Calculated properties

Q: What does r2SCAN+U give for the IrCoCa$_2$O$_6$(010) surface in P2$_1$/c (outermost layer O, subsurface O, pattern: 2 of 2 that end so)?
A: The moment within spheres of topmost atoms (Co) is 2.44 μB and the moment within spheres of topmost atoms (Ir) is 0.95 μB.

Q: What does r2SCAN+rVV10 give for Sm$_2$Se$_5$O$_{13}$ in P2$_1$/c (remark: 4f levels left out)?
A: The energy above hull is 0.0 meV/atom and the density is 5.03 g/cm³.